Calculated properties

Q: What does r2SCAN meta-GGA give for Pt3La4 in R-3c, No. 167?
A: The volume-specific absorption cross-section σ_abs/V of a small sphere in H₂O (400–700 nm) is 23 μm²/μm³ and the volume-specific absorption cross-section σ_abs/V of a small sphere in H₂O (700–1350 nm) is 5.0 μm²/μm³.

Q: What does r2SCAN meta-GGA give for Al13Mo2 in P-1, No. 2?
A: The volume-specific absorption cross-section σ_abs/V of a small sphere in H₂O (400–700 nm) is 6.6 μm²/μm³ and the volume-specific absorption cross-section σ_abs/V of a small sphere in H₂O (700–1350 nm) is 3.0 μm²/μm³.

Task: estimate the r2SCAN meta-GGA result for La3Pd2Zn4 in C2/m.
Answer: volume-specific absorption cross-section σ_abs/V of a small sphere in H₂O (400–700 nm) 29 μm²/μm³ and volume-specific absorption cross-section σ_abs/V of a small sphere in H₂O (700–1350 nm) 3.5 μm²/μm³

Q: What does r2SCAN meta-GGA give for Al3RhCa3Si2 in P-62m, No. 189?
A: The volume-specific absorption cross-section σ_abs/V of a small sphere in H₂O (400–700 nm) is 16 μm²/μm³ and the volume-specific absorption cross-section σ_abs/V of a small sphere in H₂O (700–1350 nm) is 5.2 μm²/μm³.

Task: estimate the r2SCAN meta-GGA result for Au4Mg2ScY in R-3m, No. 166.
Answer: volume-specific absorption cross-section σ_abs/V of a small sphere in H₂O (400–700 nm) 31 μm²/μm³ and volume-specific absorption cross-section σ_abs/V of a small sphere in H₂O (700–1350 nm) 3.0 μm²/μm³

Q: What does r2SCAN+rVV10 give for Bi4Rh2Sr3 in C2/m, No. 12?
A: The volume-specific absorption cross-section σ_abs/V of a small sphere in H₂O (400–700 nm) is 18 μm²/μm³ and the volume-specific absorption cross-section σ_abs/V of a small sphere in H₂O (700–1350 nm) is 5.7 μm²/μm³.

Q: What does r2SCAN+rVV10 give for Y3Sb2As in I4/mmm, No. 139?
A: The volume-specific absorption cross-section σ_abs/V of a small sphere in H₂O (400–700 nm) is 12 μm²/μm³ and the volume-specific absorption cross-section σ_abs/V of a small sphere in H₂O (700–1350 nm) is 4.5 μm²/μm³.

Task: estimate the r2SCAN meta-GGA result for Sc3CaSe4 in P4/mmm, No. 123.
Answer: volume-specific absorption cross-section σ_abs/V of a small sphere in H₂O (400–700 nm) 19 μm²/μm³ and volume-specific absorption cross-section σ_abs/V of a small sphere in H₂O (700–1350 nm) 25 μm²/μm³